Ga<sub>3</sub>Al<sub>2</sub>P<sub>3</sub>As<sub>2</sub> [R3m] | GFN1-xTB (tight binding) | cell volume V (hexagonal axes) 669.1 Å³ | number of atoms in the cell 30 | volume per atom 22.30 Å³
Nb<sub>3</sub>In [P4/mmm] | GGA-PBEsol | cell volume V (Z = 1) 73.39 Å³
purple plague (AuAl<sub>2</sub>) | GGA-PBE | cell volume V 222.5 Å³ | number of formula units Z 4
Y<sub>2</sub>S<sub>2</sub>Te [Immm] | PET-OMAD-S (machine-learned potential) | cell volume V (Z = 2) 290.9 Å³
BeZn<sub>3</sub>Se<sub>4</sub> [Pm] | PET-OMat-S (machine-learned potential) | cell volume V 175.8 Å³ | number of formula units Z 1
ScTi<sub>5</sub>W<sub>2</sub>Zn<sub>4</sub> [I4/mmm] | r2SCAN meta-GGA | cell volume V (Z = 2) 388.8 Å³
TaNbCN [Pm] | PW91 | cell volume V (Z = 2) 90.34 Å³
Hg<sub>5</sub>BeS<sub>3</sub>Se<sub>3</sub> [P3m1] | r2SCAN meta-GGA | cell volume V 309.2 Å³ | number of formula units Z 1
Ba<sub>2</sub>MnF<sub>7</sub> [P2<sub>1</sub>] | r2SCAN+U | cell volume V (20 atoms) 320.8 Å³
FeCuSb<sub>2</sub>O<sub>6</sub> [R3] | GGA-PBEsol | cell volume V (hexagonal axes, Z = 3) 395.0 Å³
Ca<sub>2</sub>CoNiGe<sub>4</sub> [Amm2] | r2SCAN meta-GGA | cell volume V 291.0 Å³ | number of formula units Z 2
CaRuFeP<sub>2</sub> [I-4m2] | vdW-DF2 | cell volume V 172.8 Å³ | number of atoms in the cell 10 | volume per atom 17.28 Å³
NiGa [P213] | GGA-PBE | cell volume V 101.9 Å³ | number of atoms in the cell 8 | volume per atom 12.74 Å³
Bi<sub>13</sub>O<sub>20</sub> [I23] | r2SCAN+rVV10 | cell volume V 1073 Å³ | number of atoms in the cell 66 | volume per atom 16.26 Å³
Ag<sub>4</sub>PdAuSn<sub>2</sub> [Pm] | GGA-PBEsol | cell volume V (8 atoms) 141.5 Å³
Nb<sub>2</sub>MoSi<sub>2</sub> [P4/mbm] | r2SCAN meta-GGA | cell volume V 153.2 Å³ | number of formula units Z 2
MgVIrZn [F-43m] | GGA-PBEsol | cell volume V 225.4 Å³ | number of atoms in the cell 16 | volume per atom 14.09 Å³
LiH<sub>3</sub>S<sub>2</sub> [C2/m] | SevenNet-0+D3(BJ) (machine-learned potential) | cell volume V 374.4 Å³ | number of atoms in the cell 24
Ta<sub>3</sub>Mn<sub>8</sub>Cd [P3m1] | GGA-PBEsol | cell volume V (12 atoms) 152.3 Å³
Mg<sub>4</sub>NiZn<sub>3</sub> [P4/mmm] | GGA-PBEsol | cell volume V 130.1 Å³ | number of formula units Z 1
Li<sub>8</sub>LuScTi<sub>4</sub>Te<sub>13</sub> [P3m1] | r2SCAN meta-GGA | cell volume V 671.2 Å³ | number of formula units Z 1
Cu3VS2Te2 [Cmm2] | mBEEF | cell volume V (Z = 2) 363.1 Å³ | volume per atom 22.70 Å³
RuPb [Pm-3m] | r2SCAN+SOC | cell volume V 36.17 Å³ | number of formula units Z 1 | volume per atom 18.09 Å³
B<sub>2</sub>NP [R3m] | GGA-PBE | cell volume V (hexagonal axes) 106.4 Å³ | number of formula units Z 3